DFT-r2SCAN gives WFe2Rh5 [I4/mmm] a states at Fermi level with spin-orbit coupling of 0.56 per eV per atom and a cohesive energy with spin-orbit coupling of 5.57 eV/atom.